Simulation summary

trigonal Mo2WSi3C6 in P3m1, No. 156 by LAK → unit cell volume 140.7 Å³, number of atoms in the cell 12
tetragonal La3AuZn2 in P4/mmm, No. 123 by PET-OMAD-S (machine-learned potential) (remark: doubtful: it relaxed to a cell whose proportions differ from the given one's by over 8%) → unit cell volume (Z = 1) 150.5 Å³
tetragonal LaIr2Ga2 in P4/nmm, No. 129 by r2SCAN → unit cell volume (Z = 2) 189.3 Å³
monoclinic CaMgScWO6 in Cm, No. 8 by HSE12+SOC → unit cell volume (Z = 2) 229.4 Å³, volume per atom 11.47 Å³
tetragonal MnAlGe in I4mm, No. 107 by SCAN+rVV10 → unit cell volume (6 atoms) 75.59 Å³
Sr2ThC6 in I4/mmm by r2SCAN+rVV10 → unit cell volume 305.8 Å³, number of atoms in the cell 18
Ni2PdCuSn4 in P2/m by r2SCAN → unit cell volume 145.4 Å³, number of formula units Z 1
γ′-TiNi3 by LDA → unit cell volume (4 atoms) 43.63 Å³, volume per atom 10.91 Å³
NbTaMo2 in Fm-3m by PBEsol → unit cell volume 260.9 Å³, number of formula units Z 4
Sr2ZnAs in Amm2 by r2SCAN+rVV10 → unit cell volume (Z = 2) 229.4 Å³
chalcopyrite CdSiP2 by r2SCAN+rVV10 → unit cell volume (16 atoms) 336.8 Å³
IrZnGe in P4/nmm by r2SCAN → unit cell volume (6 atoms) 95.70 Å³
NbAl5 in R-3c by MS1 → unit cell volume (hexagonal axes) 585.7 Å³, number of atoms in the cell 36
tetragonal InGaSe2 in P4/mmm, No. 123 by PBEsol → unit cell volume 89.49 Å³, number of formula units Z 1
monoclinic La2YCuO6 in P2/m, No. 10 by SevenNet-0 (machine-learned potential) → unit cell volume (Z = 1) 143.7 Å³, volume per atom 14.37 Å³
bcc Ni by LDA → unit cell volume 20.10 Å³, number of atoms in the cell 2
cubic Li2CdPd in Fm-3m, No. 225 by PBEsol → unit cell volume (16 atoms) 233.4 Å³
trigonal Ga3Al3As5Sb in P3m1, No. 156 by optB88-vdW → unit cell volume 295.9 Å³, number of atoms in the cell 12, volume per atom 24.66 Å³
monoclinic Cd2Si2P3Sb in C2, No. 5 by LDA → unit cell volume 358.2 Å³, number of atoms in the cell 16, volume per atom 22.39 Å³
monoclinic LaCN2Cl in P21/m, No. 11 by revTPSS → unit cell volume 159.4 Å³, number of formula units Z 2, volume per atom 15.94 Å³
trigonal AlB5N4P2 in P3m1, No. 156 by PBE+D3(BJ) → unit cell volume 126.5 Å³, number of formula units Z 1
AuInSe2 in I-42d by M06-SX → unit cell volume 441.3 Å³, number of atoms in the cell 16
La10Dy2Al3Sn in Pm by r2SCAN → unit cell volume 488.2 Å³, number of formula units Z 1, volume per atom 30.51 Å³
bridgmanite (MgSiO3) in Pnma, No. 62 by HSE06 → unit cell volume (20 atoms) 161.7 Å³